DFT results

DD-RSH-CAM with spin-orbit coupling run on As4CuGaSi2 (space group I-4) finished: calculated energy gap = 1.09 eV
r2SCAN+rVV10 run on Co2Sb4Zn3 (space group P21/c) finished: calculated energy gap = 0.00 eV
r2SCAN run on Sc2Ir6B (space group Fm-3m) finished: calculated energy gap = 0.00 eV
DD-r2SCANH with spin-orbit coupling run on spinel ZnGa2O4 (space group Fd-3m) finished: calculated energy gap = 5.64 eV
WC run on CdCs2La2S6Zn (space group Amm2) finished: calculated energy gap = 2.64 eV
HSE06 run on BeHg4Se5 (space group I-4), biaxially strained by +1.6% in the (100) plane, cell otherwise fixed finished: calculated energy gap = 0.48 eV
r2SCAN run on MnScGaS4 (space group Pnma) finished: calculated energy gap = 1.56 eV
PBE0 run on Br2GeSeSr4 (space group P2/m), keeping the Sr4GeSeI2 lattice finished: calculated energy gap = 1.04 eV
HSE06 run on AuCsSe2Zn (space group Cmme), applied [001]–[100] shear of +1.12% finished: calculated energy gap = 2.72 eV
r2SCAN run on Sc3Au2Zn2 (space group Cmmm) finished: calculated energy gap = 0.00 eV
r2SCAN run on Ba2CaO12Os3 (space group C2) finished: calculated energy gap = 0.33 eV
r2SCAN+U run on CaCo2F6 (space group P-31m) finished: calculated energy gap = 3.94 eV
HSE06 run on Ge2O6Sb (space group C2/c) finished: calculated energy gap = 0.00 eV
HSE06 run on InTeSe3 (space group P21/m) finished: calculated energy gap = 0.00 eV
HSE06+D3 run on GaNaTe2 (space group I-42d) finished: calculated energy gap = 2.40 eV
HSE06 run on F6GaSrTl (space group P312) finished: calculated energy gap = 6.19 eV